Calculations on tetragonal BaSrTi₂O₆(110) [perovskite (100)]/rhombohedral BiI₃(011̄2) with r2SCAN+rVV10 with HSE06 band edges yield a barrier height for holes going from BaSrTi₂O₆ to BiI₃ of -1.73 eV.

With r2SCAN+rVV10 with HSE06 band edges, we obtain for P4/mmm K2PtCl4(001) on P21 HfZrO4(001) [ferroelectric hafnia (100)] a barrier height for holes going from K₂PtCl₄ to HfZrO₄ of 3.77 eV and a barrier height for electrons going from HfZrO₄ to K₂PtCl₄ of 1.12 eV.

With r2SCAN+rVV10 with HSE06 band edges, we obtain for polar orthorhombic ZrO₂(100)/rhombohedral Sb₂Te₃(0001) a barrier height for holes going from ZrO₂ to Sb₂Te₃ of -3.05 eV and a barrier height for electrons going from Sb₂Te₃ to ZrO₂ of 2.24 eV.

Experiment gives the interface of Si with GaP a valence band offset of 0.8 eV (in size, photoemission) and a conduction band offset of 0.33 eV (in size, (110) face, amorphous or crystalline Si on GaP(110), photoemission). Calculations on cubic GaP(110)/cubic Si(110), lattice match 2 with HSE06 (remark: this method missed its lab check) yield a barrier height for holes going from GaP to Si of -0.47 eV and a barrier height for electrons going from Si to GaP of 0.62 eV.